Simulation summary

Fe7Al (Fm-3m, no. 225) / PBEsol+DMFT / largest lasting moment of a d shell in the paramagnet: 1.631 μB / largest instantaneous moment of a d shell: 2.311 μB / mass enhancement of the quasiparticles: 4.082
CaPbCu4O6 (P21/m) / PBEsol+DMFT / largest lasting moment of a d shell in the paramagnet: 0.827 μB / largest instantaneous moment of a d shell: 0.939 μB
Sr3TiFe2O9 (P4/mmm, no. 123), [110] axis strained uniaxially by -0.8% / PBEsol+DMFT / largest lasting moment of a d shell in the paramagnet: 3.731 μB / largest instantaneous moment of a d shell: 3.897 μB
Mn3Cu3Se8 (R-3m, no. 166), neutral missing copper atom (VCu) (6-fold site), 28-atom supercell / PBEsol+DMFT / largest lasting moment of a d shell in the paramagnet: 3.266 μB / largest instantaneous moment of a d shell: 3.492 μB
Co2ZnSi (P4/mmm, no. 123) / PBEsol+DMFT / largest lasting moment of a d shell in the paramagnet: 0.162 μB / largest instantaneous moment of a d shell: 1.311 μB / mass enhancement of the quasiparticles: 1.417
HfNb3CN3 (Pm-3m, no. 221) / PBEsol+DMFT / largest lasting moment of a d shell in the paramagnet: 0.110 μB / largest instantaneous moment of a d shell: 1.617 μB / mass enhancement of the quasiparticles: 1.095
ordered Ta1.5Nb1.5W2Mo2 (Amm2, no. 38), ordered Amm2 structure with 67% unlike-atom pairs / PBEsol+DMFT / largest lasting moment of a d shell in the paramagnet: 0.065 μB / largest instantaneous moment of a d shell: 1.744 μB / mass enhancement of the quasiparticles: 1.046
TiIrCuAl5 (P3m1, no. 156) / PBEsol+DMFT / largest lasting moment of a d shell in the paramagnet: 0.213 μB / largest instantaneous moment of a d shell: 1.690 μB / mass enhancement of the quasiparticles: 1.122
Hf8VMo (P2_1/m, no. 11), superlattice with 2/2 periodicity / PBEsol+DMFT / largest lasting moment of a d shell in the paramagnet: 1.858 μB / largest instantaneous moment of a d shell: 2.500 μB
TiTaCN (R3m) / PBEsol+DMFT / largest lasting moment of a d shell in the paramagnet: 0.062 μB / largest instantaneous moment of a d shell: 1.503 μB / mass enhancement of the quasiparticles: 1.079
FeCo2B (Pnma, no. 62), under biaxial strain of -1% in the (100) plane / PBEsol+DMFT / largest lasting moment of a d shell in the paramagnet: 1.579 μB / largest instantaneous moment of a d shell: 2.237 μB / mass enhancement of the quasiparticles: 2.526
Fe2LaO (Imma, no. 74) / PBEsol+DMFT / largest lasting moment of a d shell in the paramagnet: 1.353 μB / largest instantaneous moment of a d shell: 2.082 μB / mass enhancement of the quasiparticles: 2.924
Sr3LaRuZnO8 (Amm2, no. 38), under biaxial strain of +0.8% in the (100) plane / PBEsol+DMFT / largest lasting moment of a d shell in the paramagnet: 2.345 μB / largest instantaneous moment of a d shell: 2.665 μB
RuSi2 (P4/mmm) / PBEsol+DMFT / largest lasting moment of a d shell in the paramagnet: 0.057 μB / largest instantaneous moment of a d shell: 1.394 μB / mass enhancement of the quasiparticles: 1.080
Ti2VSSe5 (P3m1, no. 156), shear strain of +3% between the [11-20] and [1-100] directions / PBEsol+DMFT / largest lasting moment of a d shell in the paramagnet: 0.935 μB / largest instantaneous moment of a d shell: 2.007 μB / mass enhancement of the quasiparticles: 1.784
MgHfNi4 (F-43m, no. 216) / PBEsol+DMFT / largest lasting moment of a d shell in the paramagnet: 0.069 μB / largest instantaneous moment of a d shell: 1.004 μB / mass enhancement of the quasiparticles: 1.356